Task: estimate the DFT-r2SCAN result for Ho₂HgO₄ (C2/m, no. 12).
Answer: unit cell volume 406.6 Å³ and number of atoms in the cell 28

Task: estimate the DFT-r2SCAN result for Ca₂ZrSi₆ (P3̄m1, no. 164).
Answer: cell volume V (9 atoms) 175.0 Å³

Task: estimate the PET-OMat-S (machine-learned potential) result for AgCuZnPbSe4 (I-4).
Answer: conventional cell volume 420.1 Å³ and number of atoms in the cell 16

Task: estimate the N12 result for B2NP (P3m1).
Answer: unit cell volume 33.90 Å³, number of formula units Z 1 and volume per atom 8.475 Å³

Q: What does PBE+U give for NaMn4Co3O12 (Im-3)?
A: The conventional cell volume (Z = 2) is 398.4 Å³.

Q: What does DFT (LDA) give for Ge₂Sb₄SeTe₇ (Cm, no. 8)?
A: The cell volume V is 812.9 Å³ and the number of atoms in the cell is 28.

Q: What does DFT-r2SCAN give for Y₄Zr₃O₁₂ (P1̄, no. 2)?
A: The conventional cell volume is 251.9 Å³, the number of formula units Z is 1 and the volume per atom is 13.26 Å³.

Task: estimate the DFT-HSE06 result for Pb₂ThO₄ (I4/mmm, no. 139).
Answer: volume of the conventional unit cell (14 atoms) 265.9 Å³ and volume per atom 18.99 Å³

Q: What does r2SCAN+rVV10 give for Sc3GaO6 (P21/m)?
A: The conventional cell volume is 230.2 Å³ and the number of formula units Z is 2.

Q: What does DFT-r2SCAN give for NiIr₃Si₂ (P4̄m2, no. 115)?
A: The conventional cell volume is 85.02 Å³, the number of formula units Z is 1 and the volume per atom is 14.17 Å³.

Q: What does PET-MAD-S 1.6 (machine-learned potential) give for HfPd₂P₂ (P3̄m1, no. 164)?
A: The volume of the conventional unit cell is 81.95 Å³ and the number of atoms in the cell is 5.

Task: estimate the r2SCAN+rVV10 result for BaPTe₃ (P2₁/c, no. 14).
Answer: volume of the unit cell (Z = 4) 700.2 Å³

Task: estimate the PBE+U result for HoEuPd₃Ga₅ (Cmc2₁, no. 36).
Answer: conventional cell volume 763.6 Å³ and number of atoms in the cell 40

Task: estimate the DFT-PBEsol result for CaMgGe (P63/mmc).
Answer: cell volume 135.6 Å³ and number of atoms in the cell 6

Task: estimate the rVV10 result for arsenic (As) (P2₁/c, no. 14).
Answer: volume of the conventional unit cell (4 atoms) 98.72 Å³ and volume per atom 24.68 Å³

Q: What does DFT-r2SCAN give for W5N6 (P63/mcm)?
A: The volume of the unit cell is 232.1 Å³ and the number of atoms in the cell is 22.